Simulation summary

Q: What does r2SCAN meta-GGA give for Sc2Zr (No. 155)?
A: The resistivity–mean free path product along the worst axis is 22.3 ×10⁻¹⁶ Ω m² and the transport spin polarization is 11 %.

Q: What does r2SCAN meta-GGA give for LaMgZn2Al (No. 119)?
A: The resistivity–mean free path product along the worst axis is 15.5 ×10⁻¹⁶ Ω m².

Task: estimate the r2SCAN meta-GGA result for MgHf2In (No. 123).
Answer: resistivity–mean free path product along the worst axis 16.2 ×10⁻¹⁶ Ω m²

Q: What does r2SCAN meta-GGA give for Ca2Ag5Zn5 (No. 47)?
A: The resistivity–mean free path product along the worst axis is 13.9 ×10⁻¹⁶ Ω m².

Task: estimate the r2SCAN meta-GGA result for PdPt6Zn5 (No. 71).
Answer: resistivity–mean free path product along the worst axis 14.9 ×10⁻¹⁶ Ω m²

Q: What does r²SCAN+rVV10 give for Y4PdTeSe2 (No. 10)?
A: The resistivity–mean free path product along the worst axis is 33.5 ×10⁻¹⁶ Ω m².

Task: estimate the r2SCAN meta-GGA result for BaAu2GaSn (I-4m2).
Answer: resistivity–mean free path product along the worst axis 32.7 ×10⁻¹⁶ Ω m²

Task: estimate the r2SCAN meta-GGA result for NiRh5Pt6 (No. 71).
Answer: resistivity–mean free path product along the worst axis 7.54 ×10⁻¹⁶ Ω m² and transport spin polarization -26 %

Task: estimate the r2SCAN meta-GGA result for Sc3MgIr2 (P4/mmm).
Answer: resistivity–mean free path product along the worst axis 23.9 ×10⁻¹⁶ Ω m²

Task: estimate the r2SCAN meta-GGA result for Sc5Ni2PtIn2 (No. 127).
Answer: resistivity–mean free path product along the worst axis 21.8 ×10⁻¹⁶ Ω m²

Task: estimate the r2SCAN meta-GGA result for ScHf3Ni2 (No. 26).
Answer: resistivity–mean free path product along the worst axis 57.5 ×10⁻¹⁶ Ω m²

Q: What does r2SCAN meta-GGA give for NiPdGa2 (No. 4)?
A: The resistivity–mean free path product along the worst axis is 19.5 ×10⁻¹⁶ Ω m².